First-principles data

r2SCAN gives rhombohedral Sc4Rh2AuIn [R-3m] an E above hull of 101 meV per atom, a cohesive energy per atom of 4.90 eV per atom, a D(EF) of 0.67 per eV per atom, a Sommerfeld constant without mass enhancement of 12.56 mJ/(mol K²), a ρ_calc of 7.74 g/cc and a SOC-corrected formation energy of -0.805 eV per atom. r2SCAN gives rhombohedral Rh2PtCu [R3m] an E above hull of 73 meV per atom, a cohesive energy per atom of 5.13 eV per atom, a D(EF) of 1.25 per eV per atom, a Sommerfeld constant without mass enhancement of 11.76 mJ/(mol K²), a ρ_calc of 14.08 g/cc and a SOC-corrected formation energy of -0.017 eV per atom. r2SCAN predicts that La2Pt4SbAs3 [P-4m2] has an E above hull of 116 meV per atom, a cohesive energy per atom of 5.15 eV per atom, a D(EF) of 0.29 per eV per atom, a Sommerfeld constant without mass enhancement of 6.7 mJ/(mol K²), a ρ_calc of 11.28 g/cc and a SOC-corrected formation energy of -0.950 eV per atom. r2SCAN predicts that trigonal Zr2TiC3 [P-3m1] has an E above hull of 56 meV per atom, a cohesive energy per atom of 7.42 eV per atom, a D(EF) of 0.13 per eV per atom, a Sommerfeld constant without mass enhancement of 1.92 mJ/(mol K²) and a ρ_calc of 6.09 g/cc. r2SCAN+rVV10 gives triclinic HgH4Se [P-1] an E above hull of 114 meV per atom, a cohesive energy per atom of 2.10 eV per atom, a D(EF) of 0.09 per eV per atom, a Sommerfeld constant without mass enhancement of 1.20 mJ/(mol K²), a ρ_calc of 5.20 g/cc and a SOC-corrected formation energy of 0.027 eV per atom. r2SCAN+rVV10 gives monoclinic VS4Br [C2/c] an E above hull of 90 meV per atom, a cohesive energy per atom of 3.66 eV per atom, a D(EF) of 0.05 per eV per atom, a Sommerfeld constant without mass enhancement of 0.78 mJ/(mol K²) and a ρ_calc of 3.21 g/cc. r2SCAN gives cubic Rh2CrGa [Fm-3m] an E above hull of 0.0 meV per atom, a cohesive energy per atom of 4.79 eV per atom, a D(EF) of 0.96 per eV per atom, a Sommerfeld constant without mass enhancement of 9.04 mJ/(mol K²) and a ρ_calc of 9.98 g/cc. r2SCAN gives monoclinic Np2Tc3Ge4 [P21/c] an E above hull of 0.0 meV per atom, a cohesive energy per atom of 5.27 eV per atom, a D(EF) of 0.57 per eV per atom, a Sommerfeld constant without mass enhancement of 12.06 mJ/(mol K²), a ρ_calc of 10.91 g/cc and a SOC-corrected formation energy of -0.475 eV per atom. r2SCAN predicts that VCoRhZn [F-43m] has an E above hull of 26 meV per atom, a cohesive energy per atom of 4.39 eV per atom, a D(EF) of 0.43 per eV per atom, a Sommerfeld constant without mass enhancement of 4.04 mJ/(mol K²) and a ρ_calc of 9.14 g/cc. r2SCAN+rVV10 gives monoclinic MnCr2Se6 [C2/m] an E above hull of 17 meV per atom, a cohesive energy per atom of 3.69 eV per atom, a D(EF) of 0.38 per eV per atom, a Sommerfeld constant without mass enhancement of 8.10 mJ/(mol K²) and a ρ_calc of 5.71 g/cc. r2SCAN+rVV10 predicts that Sc4Bi2SbAs [P2/m] has an E above hull of 32 meV per atom, a cohesive energy per atom of 4.56 eV per atom, a D(EF) of 0.16 per eV per atom, a Sommerfeld constant without mass enhancement of 2.96 mJ/(mol K²), a ρ_calc of 6.69 g/cc and a SOC-corrected formation energy of -1.080 eV per atom. r2SCAN gives cubic Pt6CuSn [Fm-3m] an E above hull of 30 meV per atom, a cohesive energy per atom of 5.39 eV per atom, a D(EF) of 0.84 per eV per atom, a Sommerfeld constant without mass enhancement of 15.84 mJ/(mol K²), a ρ_calc of 18.22 g/cc and a SOC-corrected formation energy of -0.206 eV per atom. r2SCAN predicts that hexagonal HfTiInC [P63mc] has an E above hull of 21 meV per atom, a cohesive energy per atom of 6.05 eV per atom, a D(EF) of 0.26 per eV per atom, a Sommerfeld constant without mass enhancement of 2.44 mJ/(mol K²), a ρ_calc of 8.98 g/cc and a SOC-corrected formation energy of -0.788 eV per atom. r2SCAN predicts that rhombohedral ordered ZrAs0.75P0.25 [R-3m] has an E above hull of 75 meV per atom, a cohesive energy per atom of 5.69 eV per atom, a D(EF) of 0.45 per eV per atom, a Sommerfeld constant without mass enhancement of 2.12 mJ/(mol K²) and a ρ_calc of 6.48 g/cc. r2SCAN+U predicts that monoclinic RbCr2HfO8 [C2/m] has an E above hull of 67 meV per atom, a D(EF) of 0.24 per eV per atom, a Sommerfeld constant without mass enhancement of 6.8 mJ/(mol K²), a ρ_calc of 3.91 g/cc and a SOC-corrected formation energy of -2.331 eV per atom. r2SCAN+rVV10 gives La6P3OS2 [C2/m] an E above hull of 80 meV per atom, a cohesive energy per atom of 5.97 eV per atom, a D(EF) of 0.35 per eV per atom, a Sommerfeld constant without mass enhancement of 10.0 mJ/(mol K²) and a ρ_calc of 5.58 g/cc. r2SCAN predicts that tetragonal TiRh5As [P4/mmm] has an E above hull of 43 meV per atom, a cohesive energy per atom of 5.53 eV per atom, a D(EF) of 0.58 per eV per atom, a Sommerfeld constant without mass enhancement of 9.59 mJ/(mol K²) and a ρ_calc of 10.33 g/cc. r2SCAN gives Zr4VZn3 [P4/mmm] an E above hull of 0.0 meV per atom, a cohesive energy per atom of 4.23 eV per atom, a D(EF) of 0.30 per eV per atom, a Sommerfeld constant without mass enhancement of 5.68 mJ/(mol K²) and a ρ_calc of 6.80 g/cc. r2SCAN gives orthorhombic BaAg3Al [Cmcm] an E above hull of 78 meV per atom, a cohesive energy per atom of 3.04 eV per atom, a D(EF) of 0.39 per eV per atom, a Sommerfeld constant without mass enhancement of 4.60 mJ/(mol K²) and a ρ_calc of 7.03 g/cc. r2SCAN predicts that hexagonal La3Rh2AgIn3 [P-62m] has an E above hull of 18 meV per atom, a cohesive energy per atom of 4.35 eV per atom, a D(EF) of 0.67 per eV per atom, a Sommerfeld constant without mass enhancement of 14.13 mJ/(mol K²) and a ρ_calc of 8.27 g/cc. r2SCAN predicts that hexagonal YAu2Sn [P63/mmc] has an E above hull of 19 meV per atom, a cohesive energy per atom of 4.29 eV per atom, a D(EF) of 0.40 per eV per atom, a Sommerfeld constant without mass enhancement of 3.76 mJ/(mol K²), a ρ_calc of 11.28 g/cc and a SOC-corrected formation energy of -0.750 eV per atom. r2SCAN gives cubic Ba2CaNbO6 [Fm-3m] an E above hull of 90 meV per atom, a cohesive energy per atom of 5.94 eV per atom, a D(EF) of 0.47 per eV per atom, a Sommerfeld constant without mass enhancement of 11.2 mJ/(mol K²) and a ρ_calc of 5.43 g/cc. r2SCAN gives hexagonal Ba2Mo3As3 [P-6m2] an E above hull of 0.0 meV per atom, a cohesive energy per atom of 4.49 eV per atom, a D(EF) of 0.12 per eV per atom, a Sommerfeld constant without mass enhancement of 2.16 mJ/(mol K²) and a ρ_calc of 6.73 g/cc. r2SCAN gives orthorhombic LiAu5 [Cmmm] an E above hull of 0.0 meV per atom, a cohesive energy per atom of 3.36 eV per atom, a D(EF) of 0.25 per eV per atom, a Sommerfeld constant without mass enhancement of 3.54 mJ/(mol K²), a ρ_calc of 16.38 g/cc and a SOC-corrected formation energy of -0.252 eV per atom.